First-principles data

Within r2SCAN, ZrRh4Sn3 (space group No. 139) is found to have a density of states at the Fermi level with spin-orbit coupling of 0.61 per eV per atom.